Task: estimate the DFT-r2SCAN result for Cd2Zn3InGa4As5S5 (Pm).
Answer: bulk modulus 68 GPa